Simulation summary

According to r2SCAN+U, the lead nickel fluoride PbNiF6 in R-3, no. 148 has a mean field temperature of 7.6 K and a Curie Weiss temperature of -16 K.

According to r2SCAN, Y3NiAl intermetallic in Pnma, no. 62 has a states at the Fermi level per eV per atom of its element (Y 4d) of 0.85, a states at the Fermi level per eV per atom of its element (Ni 3d) of 0.43 and a states at the Fermi level per eV per atom of its element (Al 3p) of 0.54.

At the r2SCAN level, the chromium nickel boride Cr3NiB6 in Amm2, no. 38 shows a mean Bader basin volume (Cr) of 8.3 Å³, a mean Bader basin volume (Ni) of 9.5 Å³ and a mean Bader basin volume (B) of 7.5 Å³.

According to r2SCAN, L12 VIr3 has a permittivity at 633 nm (ε1) of -0.78 and a permittivity at 633 nm (ε2) of 44.

At the HSE06 level, interstitial hydrogen impurity at the interface between Pd(001) and GaN(0001) (2D concentration of 1.42×10¹⁴ atoms per cm²) (remark: a lone dopant may differ; an idealized interface; the same calculation in r2SCAN failed its lab check on Si and Ge) shows an energy relative to the main interface site (as an interstitial, in the interior of GaN) of 2.64 eV, an energy relative to the main interface site (as an interstitial, in the interface) of 0.00 eV and an energy relative to the main interface site (as an interstitial, in the interior of Pd) of 0.09 eV.

At the r2SCAN+rVV10 level, La7PBr12 in R-3 shows a bulk over shear modulus of 1.89, a longitudinal sound speed of 2.72 km/s, a transverse sound speed of 1.52 km/s, a mean sound speed of 1.69 km/s, a Debye temperature of 155 K and a minimum lattice thermal conductivity of 0.30 W/(m K).

According to rev-vdW-DF2, AsSeCl in P21/m, no. 11 has a formation energy of -0.46 eV per atom.

At the r2SCAN level, In5P2Sb3 in Immm, no. 71 (shear strain of +2.25% between the [100] and [001] directions) shows a density of states within about 0.2 eV of the Fermi level of 0.503 states/eV per atom, an energy relative to the unstrained cell of 1.154 meV/atom and a shear stress of 0.675 GPa.

At the r2SCAN + spin-orbit coupling level, CdC10N2H8I2 in Cmmm shows a undoped conductivity over relaxation time (a, 900 K) of 5.9e-06 ×10¹⁸ per Ω m s, a undoped conductivity over relaxation time (b, 900 K) of 1e-05 ×10¹⁸ per Ω m s and a undoped conductivity over relaxation time (c, 900 K) of 0.00055 ×10¹⁸ per Ω m s.

According to r2SCAN+rVV10, ScZrTaO6 in P42nm (-2.4% biaxial strain in the (001) plane) has a volume of 11.7 Å³ per atom.

According to r2SCAN+rVV10 with HSE06 band edges, rhombohedral InSe(0001) covered by bct In(110) (remark: this method failed a lab check: a barrier's change between two metals on one substrate) has an electron barrier of -0.16 eV and a hole barrier of 1.28 eV.

According to r2SCAN, In4Sb2S9 in P-3c1, no. 165 has a mean phonon frequency (In) of 107 cm-1, a mean phonon frequency (Sb) of 99 cm-1 and a mean phonon frequency (S) of 209 cm-1.